{"compound": "Mn3Ni", "space_group": "I4/mmm", "method": "r²SCAN", "shortest Mn–Mn distance [angstrom]": 2.56, "Mn–Ni nearest-neighbor distance [angstrom]": 2.58}
{"compound": "LaBC", "space_group": "P212121", "method": "r²SCAN", "B–C nearest-neighbor distance [angstrom]": 1.46, "La–C nearest-neighbor distance [angstrom]": 2.61}
{"compound": "Nb2Ru3Pt3", "space_group": "Pmmm", "method": "r²SCAN", "Nb–Ru nearest-neighbor distance [angstrom]": 2.70, "Ru–Pt nearest-neighbor distance [angstrom]": 2.73, "shortest Pt–Pt distance [angstrom]": 2.74}
{"compound": "Ba2MnInS5", "space_group": "Cmc21", "method": "r2SCAN+rVV10", "Mn–S nearest-neighbor distance [angstrom]": 2.22, "In–S nearest-neighbor distance [angstrom]": 2.48, "Ba–S nearest-neighbor distance [angstrom]": 3.11}
{"compound": "Pd2AuGa", "space_group": "P4/mmm", "method": "r²SCAN", "Pd–Au nearest-neighbor distance [angstrom]": 2.77, "Pd–Ga nearest-neighbor distance [angstrom]": 2.77}
{"compound": "KTl2SbI6", "space_group": "R3", "method": "r2SCAN+rVV10", "Sb–I nearest-neighbor distance [angstrom]": 3.02, "K–I nearest-neighbor distance [angstrom]": 3.37, "Tl–I nearest-neighbor distance [angstrom]": 3.47}
{"compound": "Ti4CO5", "space_group": "C2/m", "method": "r2SCAN+U", "Ti–O nearest-neighbor distance [angstrom]": 1.91, "Ti–C nearest-neighbor distance [angstrom]": 2.08}
{"compound": "HfTcRhSn", "space_group": "F-43m", "method": "r²SCAN", "Hf–Rh nearest-neighbor distance [angstrom]": 2.79, "Hf–Tc nearest-neighbor distance [angstrom]": 2.79, "Tc–Sn nearest-neighbor distance [angstrom]": 2.79}
{"compound": "Ba4Pt2Ga3", "space_group": "C2/m", "method": "r²SCAN", "Pt–Ga nearest-neighbor distance [angstrom]": 2.57, "Ba–Pt nearest-neighbor distance [angstrom]": 3.24, "Ba–Ga nearest-neighbor distance [angstrom]": 3.38}
{"compound": "NaYRuH6", "space_group": "F-43m", "method": "r²SCAN", "Ru–H nearest-neighbor distance [angstrom]": 1.70, "Na–H nearest-neighbor distance [angstrom]": 2.47, "Y–H nearest-neighbor distance [angstrom]": 2.47}
{"compound": "ZrTi2Ni4As4", "space_group": "Pm", "method": "r²SCAN", "Ni–As nearest-neighbor distance [angstrom]": 2.32, "Ti–As nearest-neighbor distance [angstrom]": 2.50, "Zr–As nearest-neighbor distance [angstrom]": 2.70}
{"compound": "LiMnTiO4", "space_group": "C2/c", "method": "r2SCAN+U", "Mn–O nearest-neighbor distance [angstrom]": 1.91, "Ti–O nearest-neighbor distance [angstrom]": 1.93, "Li–O nearest-neighbor distance [angstrom]": 1.96}
{"compound": "RbKIn2Cl8", "space_group": "I-4", "method": "r2SCAN+rVV10", "In–Cl nearest-neighbor distance [angstrom]": 2.38, "K–Cl nearest-neighbor distance [angstrom]": 3.20, "Rb–Cl nearest-neighbor distance [angstrom]": 3.26}
{"compound": "Mg2Rh5SnP2", "space_group": "P4/mbm", "method": "r²SCAN", "Rh–P nearest-neighbor distance [angstrom]": 2.32, "Mg–P nearest-neighbor distance [angstrom]": 2.67, "Rh–Sn nearest-neighbor distance [angstrom]": 2.74}
{"compound": "Ba2Au5Sn3", "space_group": "Ibam", "method": "r²SCAN", "Au–Sn nearest-neighbor distance [angstrom]": 2.71, "Ba–Au nearest-neighbor distance [angstrom]": 3.46}
{"compound": "Sr3GeCl2", "space_group": "Immm", "method": "r2SCAN+rVV10", "Sr–Ge nearest-neighbor distance [angstrom]": 3.04, "Sr–Cl nearest-neighbor distance [angstrom]": 3.08}
{"compound": "LiPbGaF6", "space_group": "P312", "method": "r²SCAN", "Ga–F nearest-neighbor distance [angstrom]": 1.90, "Li–F nearest-neighbor distance [angstrom]": 2.01, "Pb–F nearest-neighbor distance [angstrom]": 2.47}
{"compound": "Y2AlSi", "space_group": "Amm2", "method": "r²SCAN", "Al–Si nearest-neighbor distance [angstrom]": 2.54, "Y–Si nearest-neighbor distance [angstrom]": 3.03, "Y–Al nearest-neighbor distance [angstrom]": 3.04}
{"compound": "K2CeI4Br2", "space_group": "C2/m", "method": "r2SCAN+rVV10", "Ce–Br nearest-neighbor distance [angstrom]": 2.77, "Ce–I nearest-neighbor distance [angstrom]": 3.01, "K–Br nearest-neighbor distance [angstrom]": 3.28}
{"compound": "EuSi2", "space_group": "I41/amd", "method": "r²SCAN", "shortest Si–Si distance [angstrom]": 2.30, "Eu–Si nearest-neighbor distance [angstrom]": 3.11}
{"compound": "Ba2AgO2F2", "space_group": "I4/mmm", "method": "r²SCAN", "Ag–O nearest-neighbor distance [angstrom]": 2.15, "Ba–F nearest-neighbor distance [angstrom]": 2.66}
{"compound": "RbLiPb2Cl6", "space_group": "R3", "method": "r2SCAN+rVV10", "Li–Cl nearest-neighbor distance [angstrom]": 2.65, "Pb–Cl nearest-neighbor distance [angstrom]": 2.83, "Rb–Cl nearest-neighbor distance [angstrom]": 3.12}
{"compound": "PuNi3-type NdIr3", "method": "r²SCAN", "shortest Ir–Ir distance [angstrom]": 2.61, "Nd–Ir nearest-neighbor distance [angstrom]": 3.09}
{"compound": "SrGe2O5", "space_group": "P-1", "method": "r²SCAN", "Ge–O nearest-neighbor distance [angstrom]": 1.75, "Sr–O nearest-neighbor distance [angstrom]": 2.45}